DFT results

1. YNbGa (P4/nmm): GGA-PBEsol lowest optical phonon at the zone centre (negative if imaginary) 92.12 cm⁻¹, resistivity from phonons at 300 K (in the basal plane) 25.37 μΩ cm, resistivity from phonons at 300 K (along c) 82.35 μΩ cm, electron-phonon coupling constant λ 0.348, electrons' mean free path at 300 K 5.593 nm
2. NbPt2 (Immm): optB88-vdW lowest optical phonon at the zone centre (negative if imaginary) 99.66 cm⁻¹
3. CsNaCdSe2 (I-4m2): LDA lowest optical phonon at the zone centre (negative if imaginary) 53.09 cm⁻¹
4. NiTi martensite, +1.2% shear strain between [100] and [010]: GGA-PBEsol (remark: doubtful: it relaxed to a cell whose proportions differ from the given one's by over 8%) lowest optical phonon at the zone centre (negative if imaginary) 155.0 cm⁻¹
5. NbRuIrMo (Pmmm): MACE-MPA-0 (machine-learned potential) lowest optical phonon at the zone centre (negative if imaginary) 43.02 cm⁻¹
6. ordered TiS0.25Te1.75 (P3m1), on the lattice of Mo4STe7: r2SCAN+rVV10 lowest optical phonon at the zone centre (negative if imaginary) 14.35 cm⁻¹
7. PdPt3Zn4 (P4/mmm), on the lattice of PdAu3Zn4: GGA-PBEsol lowest optical phonon at the zone centre (negative if imaginary) 51.83 cm⁻¹
8. In4Sb3Bi (P-43m), +3% biaxial strain in the (001) plane: GGA-PBEsol lowest optical phonon at the zone centre (negative if imaginary) 30.49 cm⁻¹